First-principles data

* RuCaF₆ (space group R3̄): r²SCAN elastic stiffness constant C11 24.8 GPa, elastic stiffness constant C12 -4.0 GPa, elastic stiffness constant C13 14.3 GPa, elastic stiffness constant C33 47.9 GPa, elastic stiffness constant C44 27.5 GPa, elastic stiffness constant C14 -12.6 GPa
* C₁₀H₁₄N₂O₂S (space group P1̄): r2SCAN+rVV10 elastic stiffness constant C24 0.2 GPa, elastic stiffness constant C25 -1.8 GPa, elastic stiffness constant C26 -2.1 GPa, elastic stiffness constant C34 -2.6 GPa, elastic stiffness constant C35 0.1 GPa, elastic stiffness constant C36 0.7 GPa
* Ti₇Ga₂O₆ (space group C2/m): r²SCAN elastic stiffness constant C44 110 GPa, elastic stiffness constant C55 102 GPa, elastic stiffness constant C66 103 GPa, elastic stiffness constant C15 -6.4 GPa, elastic stiffness constant C25 28.1 GPa, elastic stiffness constant C35 -23.0 GPa
* Zn₃FeSc₂ (space group R3̄m): r²SCAN elastic stiffness constant C11 159 GPa, elastic stiffness constant C12 59.5 GPa, elastic stiffness constant C13 57.3 GPa, elastic stiffness constant C33 179 GPa, elastic stiffness constant C44 53.1 GPa, elastic stiffness constant C14 8.5 GPa